First-principles data

At the r2SCAN+U level, YbFeP₂O₈ (C2/m, #12) shows an energy separation to the next valence band of the same spin of 0.09 eV.

At the r2SCAN level, the barium strontium manganese oxide BaSr₂Mn₂O₈ (R3m, #160) shows a CBM effective mass of 2.02 m0.